{"formula": "V3WAl2C2", "sg": "P3m1", "case": "(11-20) surface, 5.8 Å film", "xc": "r2SCAN+SOC", "electron work function [eV]": 3.98}
{"formula": "Sc3Ni4Si4", "sg": "Immm", "xc": "r²SCAN", "ΔE_f [eV atom⁻¹]": -0.80}
{"formula": "trigonal NaTlSnBr6", "sg": "P-31c", "xc": "r2SCAN+rVV10", "calculated bandgap [eV]": 1.79}
{"formula": "monoclinic BiGaTi2S6", "sg": "P2_1/m", "xc": "r²SCAN", "elastic constant C44 [GPa]": 27.6, "elastic constant C55 [GPa]": 15.8, "elastic constant C66 [GPa]": 22.0, "elastic constant C15 [GPa]": 2.6, "elastic constant C25 [GPa]": -0.9, "elastic constant C35 [GPa]": -4.2}
{"formula": "tetragonal AgCu2PS4", "sg": "I-42m", "xc": "r²SCAN", "rms thermal displacement of S atoms parallel to c at 298 K [Å]": 0.110, "u_rms of S perpendicular to c at 298 K [Å]": 0.100}
{"formula": "tetragonal ScHfNi2Sb2", "sg": "I-42d", "xc": "r²SCAN", "calculated bandgap [eV]": 0.00}
{"formula": "monoclinic NaV2O4", "sg": "C2/c", "case": "start: r²SCAN+U", "xc": "G0W0 from r2SCAN+U", "conduction band edge spin splitting (G0W0 on r2SCAN+U) [eV]": 0.52, "spin splitting ΔE_VBM (G₀W₀/r²SCAN+U) [eV]": 2.95}
{"formula": "orthorhombic Mg4PdPt5", "sg": "Pmmm", "xc": "r²SCAN", "shear elastic modulus [GPa]": 62.7, "Young's modulus E [GPa]": 166, "lateral contraction ratio ν": 0.32, "theoretical density [g/cm^3]": 12.7, "bulk modulus B [GPa]": 152, "universal anisotropy": 0.86}